Computed values

| formula | symmetry | case | functional | remark | result |
|---|---|---|---|---|---|
| BaCu3Ga | Imma, orthorhombic | - | r2SCAN meta-GGA | - | width of hyperbolic range 0.00 eV; mean interband ε2 from 800 to 2500 nm 41 |
| NaAuO2 | Cmcm, orthorhombic | mobile electrons | HSE06+SOC | - | Seebeck coefficient at 300 K (doping 1e+18 per cm³) -555 μV/K; Seebeck coefficient at 300 K (doping 1e+19 per cm³) -358 μV/K; Seebeck coefficient at 300 K (doping 1e+20 per cm³) -173 μV/K; Seebeck coefficient at 300 K (doping 1e+21 per cm³) -52 μV/K |
| Hf2MoCu | P4/mmm, tetragonal | - | PET-MAD-S 1.6 (machine-learned potential) | - | formation energy -0.1 eV per atom |
| Fr5HF4 | I4/m, tetragonal | neutral point defect V(Fr) (next to 4 F and 2 H), 30-site supercell | r2SCAN meta-GGA | - | net spin moment of the cell 1 μB; largest spin moment on one atom 0.352 μB |
| Mn5Rh | Amm2, orthorhombic | - | r2SCAN meta-GGA | - | field gradient Vzz (Rh) 3.76 ×10²¹ V/m²; field gradient's asymmetry (Rh) 0.53 |
| IrGe2 | Fm-3m | - | r2SCAN meta-GGA | - | shear modulus 25.1 GPa; Young's modulus 71.5 GPa; Poisson ratio 0.42; density 10.8 g/cm³; hydrostatic bulk modulus 157 GPa; universal anisotropy index 0.06 |
| La4YIn5 | P4/mmm, tetragonal | - | r2SCAN meta-GGA | - | plasma frequency 2.96 eV; rms Fermi velocity 5.00 ×10⁵ m/s; resistivity times mean free path 34.9 ×10⁻¹⁶ Ω m²; lowest plasma frequency 2.32 eV; highest plasma frequency 3.23 eV; resistivity times mean free path along best axis 29.1 ×10⁻¹⁶ Ω m² |
| Sr2Ni5Sn4 | C2/m, monoclinic | - | r2SCAN meta-GGA | - | field gradient Vzz (Sr) 2.08 ×10²¹ V/m²; field gradient's asymmetry (Sr) 0.17; quadrupole coupling size (Sr) 15.3 MHz; highest NQR line (Sr) 2.55 MHz |
| C15 HfZn2 | Fd-3m | - | r2SCAN meta-GGA | - | wavelength (dip in reflectance) 400 nm; reflectance (dip in reflectance) 37 % |
| amorphous Ge7Se68S25 | - | - | r2SCAN+rVV10 | a learned potential made the glass | mean Born charge (Ge) 2.39 e; mean Born charge (S) -0.49 e; mean Born charge (Se) -0.05 e |
| LaAg3Sb2 | P-3m1, trigonal | - | vdW-DF2 | - | volume 27 Å³ per atom |
| VCuSb | P4/nmm, tetragonal | - | r2SCAN meta-GGA | - | plasma frequency 3.91 eV; rms Fermi velocity 3.97 ×10⁵ m/s; resistivity times mean free path 15.0 ×10⁻¹⁶ Ω m²; lowest plasma frequency 2.04 eV; highest plasma frequency 4.56 eV; resistivity times mean free path along best axis 11.7 ×10⁻¹⁶ Ω m² |